Mg₃FeAlGeO₈ [#160] by r2SCAN+U -> cell volume V (hexagonal axes) 419.2 Å³, number of atoms in the cell 42
CaNbO₃ [#140] by HSE06 -> cell volume V 245.4 Å³, number of atoms in the cell 20, volume per atom 12.27 Å³
NaLi₂Ga₄SbTe₆ [#1] by r2SCAN -> cell volume V (Z = 1) 432.6 Å³, volume per atom 30.90 Å³
LaSc₆AlN₈ [#12] by PBEsol -> cell volume V 376.5 Å³, number of formula units Z 2, volume per atom 11.77 Å³
h-ScN [P63/mmc] by TPSS -> cell volume V 54.23 Å³, number of atoms in the cell 4, volume per atom 13.56 Å³
Sr2Rh5B2 [R-3m] by r2SCAN -> cell volume V (hexagonal axes) 846.2 Å³, number of formula units Z 6
CoFe₇ [#225] by PBEsol (remark: doubtful) -> cell volume V 321.0 Å³, number of atoms in the cell 32, volume per atom 10.03 Å³
LiLa₂RuO₆ [#86] by r2SCAN -> cell volume V (40 atoms) 482.4 Å³
B20 manganese monogermanide by PET-OMat-S (machine-learned potential) -> cell volume V (Z = 4) 109.2 Å³
In₂AlSb₃ [#119] by SCAN -> cell volume V (12 atoms) 393.6 Å³
monoclinic gallium monotelluride by PET-MAD-S 1.6+D3(BJ) (machine-learned potential) -> cell volume V (Z = 12) 727.7 Å³, volume per atom 30.32 Å³
LaGa₂ [#191] by PET-OMAD-S (machine-learned potential) -> cell volume V (3 atoms) 68.94 Å³, volume per atom 22.98 Å³